{"formula": "ZrTi₂Ni₂Pd₂As₄", "sg": "#6", "xc": "DFT-r2SCAN", "volume of the conventional unit cell [Å³]": 178.0, "number of formula units Z": 1}
{"formula": "hexagonal Ni₂In", "sg": "#194", "xc": "WC", "unit cell volume [Å³]": 81.34, "number of formula units Z": 2}
{"formula": "MgCdSSe", "sg": "#31", "xc": "DFT-PBEsol", "cell volume (8 atoms) [Å³]": 201.9, "volume per atom [Å³]": 25.24}
{"formula": "BaAgAsO₄", "sg": "#63", "xc": "r²SCAN+D3(BJ)-ATM", "unit cell volume (Z = 4) [Å³]": 466.9}
{"formula": "BaCdC₈", "sg": "#47", "xc": "DFT-r2SCAN", "unit cell volume [Å³]": 125.6, "number of formula units Z": 1, "volume per atom [Å³]": 12.56}
{"formula": "MgCdS₂", "sg": "#122", "xc": "GAM", "unit-cell volume [Å³]": 396.8, "number of formula units Z": 4}
{"formula": "chalcopyrite CuAlS2", "sg": "I-42d", "xc": "r²SCAN+rVV10", "volume of the unit cell (16 atoms) [Å³]": 290.9}
{"formula": "Pt₂SO", "sg": "#69", "xc": "DFT-PBEsol", "unit-cell volume (32 atoms) [Å³]": 489.6}
{"formula": "KNaTeCl6", "sg": "P312", "xc": "rMS-RPBEl", "volume of the conventional unit cell [Å³]": 324.6, "number of atoms in the cell": 9}
{"formula": "Al5P3As2", "sg": "Cm", "xc": "MACE-MPA-0 (machine-learned potential)", "conventional cell volume (20 atoms) [Å³]": 433.5}
{"formula": "LiAg₂CuBr₄", "sg": "#31", "xc": "r²SCAN+rVV10", "cell volume [Å³]": 418.1, "number of formula units Z": 2}
{"formula": "Sc2MnFeIr2Al2", "sg": "P-4m2", "xc": "r²SCAN+rVV10", "remark": "doubtful", "volume of the unit cell [Å³]": 121.0, "number of atoms in the cell": 8}
{"formula": "HfRu₄Zn₂Ge", "sg": "#123", "xc": "vdW-DF2", "unit cell volume [Å³]": 126.1, "number of atoms in the cell": 8, "volume per atom [Å³]": 15.76}
{"formula": "chalcopyrite-type ZnSnP₂", "xc": "DFT-r2SCAN", "conventional cell volume (16 atoms) [Å³]": 361.0}
{"formula": "PbSiO3", "sg": "P2/c", "xc": "vdW-DF2", "volume of the conventional unit cell [Å³]": 964.8, "number of atoms in the cell": 60}
{"formula": "Li₃LaAs₂", "sg": "#164", "xc": "DFT-r2SCAN", "volume of the unit cell [Å³]": 115.6, "number of atoms in the cell": 6, "volume per atom [Å³]": 19.27}
{"formula": "Al₂Ga₂PAs₃", "sg": "#216", "xc": "DFT-PBEsol", "conventional cell volume [Å³]": 1418, "number of formula units Z": 8, "volume per atom [Å³]": 22.15}
{"formula": "BaYFe4Si4", "sg": "P4/mmm", "xc": "DFT-r2SCAN", "unit cell volume [Å³]": 179.2, "number of atoms in the cell": 10, "volume per atom [Å³]": 17.92}
{"formula": "β-brass (CuZn)", "sg": "Pm-3m", "xc": "DFT-PBE", "cell volume V (Z = 1) [Å³]": 25.90}
{"formula": "LaNi", "sg": "#63", "xc": "vdW-DF2", "cell volume (8 atoms) [Å³]": 202.3}
{"formula": "RhGaGe", "sg": "#216", "xc": "DFT-PBEsol", "cell volume V [Å³]": 200.5, "number of atoms in the cell": 12}
{"formula": "RhPt₃", "sg": "#221", "xc": "HISS", "conventional cell volume (4 atoms) [Å³]": 58.36}
{"formula": "ZnPb₂SnTe₄", "sg": "#10", "xc": "optPBE-vdW", "volume of the unit cell (8 atoms) [Å³]": 259.5, "volume per atom [Å³]": 32.44}
{"formula": "Ca₄ScGaAl₂O₁₀", "sg": "#14", "xc": "DFT-HSE06", "unit cell volume (36 atoms) [Å³]": 440.6, "volume per atom [Å³]": 12.24}
{"formula": "ZrInZn₂", "sg": "#119", "xc": "MS1", "unit cell volume (8 atoms) [Å³]": 149.1}
{"formula": "BaHgO₂", "sg": "#194", "xc": "r²SCAN+rVV10", "conventional cell volume (8 atoms) [Å³]": 187.0}
{"formula": "Mg2Ni3Bi", "sg": "P63/mmc", "xc": "DFT-r2SCAN", "cell volume V (Z = 2) [Å³]": 187.9}
{"formula": "CsCl-type HfOs", "xc": "DFT-PBEsol", "conventional cell volume (Z = 1) [Å³]": 33.37}
{"formula": "Ga₂PAs", "sg": "#156", "xc": "PET-MAD-S 1.6+D3(BJ) (machine-learned potential)", "unit cell volume [Å³]": 84.68, "number of formula units Z": 1}
{"formula": "Fe₂KSe₂", "sg": "#139", "xc": "revTPSS", "unit cell volume (Z = 2) [Å³]": 202.9}
{"formula": "Ra₄TiAs₄", "sg": "#218", "xc": "r²SCAN+rVV10", "volume of the unit cell [Å³]": 2612, "number of formula units Z": 8, "volume per atom [Å³]": 36.28}
{"formula": "BaMnSb2", "sg": "I4/mmm", "xc": "PET-OMat-S (machine-learned potential)", "remark": "not the ground state", "volume of the conventional unit cell [Å³]": 488.8, "number of formula units Z": 4, "volume per atom [Å³]": 30.55}